Zn₂HgMgTe₄ (P3m1, no. 156) by PET-OMat-S (machine-learned potential) -> volume of the unit cell 260.6 Å³, number of formula units Z 1, volume per atom 32.57 Å³
Ga₃AsTeSe₂ (Cm, no. 8) by r²SCAN+rVV10 -> volume of the unit cell (14 atoms) 356.3 Å³, volume per atom 25.45 Å³
CuPt₂Mo (Pmmm, no. 47) by PET-OMat-S (machine-learned potential) -> volume of the unit cell (4 atoms) 58.49 Å³
Na₂SrGeSb₂P₆O₂₄ (R3, no. 146) by r²SCAN -> volume of the unit cell (hexagonal axes, Z = 3) 1383 Å³
Sn₇Cu₂Sr₃ (Cmmm, no. 65) by r²SCAN -> volume of the unit cell (24 atoms) 637.4 Å³, volume per atom 26.56 Å³
Li₂AsPSe₄ (Cm, no. 8) by PET-OMat-S (machine-learned potential) -> volume of the unit cell 349.0 Å³, number of formula units Z 2
CrVB₂O₆ (R3̄, no. 148) by r²SCAN+U -> volume of the unit cell (hexagonal axes) 265.2 Å³, number of formula units Z 3
TiNiSi-type CoMnGe by CHGNet 0.3.0 (machine-learned potential) -> volume of the unit cell 157.6 Å³, number of atoms in the cell 12
Ta3Rh2IrSn3 (Imm2) by r²SCAN -> volume of the unit cell (18 atoms) 352.1 Å³
δ-TiH2 (Fm-3m) by DFT-LDA -> volume of the unit cell (12 atoms) 81.43 Å³
Mg₂RuSc₂ (I4/mmm, no. 139) by GGA-PBEsol -> volume of the unit cell 202.4 Å³, number of formula units Z 2
AuCu₂Y₅ (I4/mcm, no. 140) by r²SCAN -> volume of the unit cell (Z = 4) 788.5 Å³
T′-CuEu₂O₄ by r²SCAN+U -> volume of the unit cell (Z = 2) 180.6 Å³, volume per atom 12.90 Å³
NaCu2VSe4 (P-42m) by HSE -> volume of the unit cell (Z = 1) 228.3 Å³
alpha-PbO2-type GeO₂ by PET-OMAD-S (machine-learned potential) -> volume of the unit cell 110.7 Å³, number of atoms in the cell 12
Al₅Ni₄Co (C2/m, no. 12) by r²SCAN+rVV10 -> volume of the unit cell 231.6 Å³, number of formula units Z 2, volume per atom 11.58 Å³
NiNb₇Si₈ (Pm, no. 6) by MACE-MPA-0 (machine-learned potential) -> volume of the unit cell (Z = 1) 239.5 Å³, volume per atom 14.97 Å³
SnSi₈C (R3m, no. 160) by GGA-PBEsol -> volume of the unit cell (hexagonal axes, Z = 3) 575.9 Å³, volume per atom 19.20 Å³
CaCo2Si3 (Cmcm) by r²SCAN -> volume of the unit cell (24 atoms) 341.0 Å³
PbO₂ (I4₁/amd, no. 141) by PET-OMAD-S (machine-learned potential) -> volume of the unit cell 195.5 Å³, number of formula units Z 4
RhSbAs (P2₁/c, no. 14) by r²SCAN+rVV10 -> volume of the unit cell 234.7 Å³, number of formula units Z 4
SiSn (Pmma, no. 51) by GGA-PBEsol -> volume of the unit cell 106.7 Å³, number of formula units Z 2
In2W3O12 (Ia-3d) by r²SCAN -> volume of the unit cell 2346 Å³, number of atoms in the cell 136
InTh (Pm3̄m, no. 221) by r²SCAN -> volume of the unit cell 58.76 Å³, number of formula units Z 1, volume per atom 29.38 Å³